Computed values

monoclinic zirconium trisulfide (001)/tetragonal Ca4Sb2O(001) | r²SCAN+rVV10 with HSE06 band edges | valence offset (film less substrate): -1.80 eV | conduction offset (film less substrate): -1.20 eV
orthorhombic germanium selenide (001)/orthorhombic molybdenum trioxide (100) | r²SCAN+rVV10 with HSE06 band edges | valence offset (film less substrate): 3.10 eV | conduction offset (film less substrate): 1.23 eV
grossite calcium dialuminate (110)/monoclinic bismuth oxide (010) | r²SCAN+rVV10 with HSE06 band edges | valence offset (film less substrate): -1.41 eV | conduction offset (film less substrate): 1.41 eV
cubic sodium bromide (100)/cubic cadmium selenide (110) | r²SCAN+rVV10 with HSE06 band edges | valence offset (film less substrate): -1.56 eV | conduction offset (film less substrate): 2.38 eV
tetragonal hafnium oxide (001)/trigonal GST(0001), fit 2 | r²SCAN+rVV10 with HSE06 band edges | valence offset (film less substrate): -4.00 eV | conduction offset (film less substrate): 1.97 eV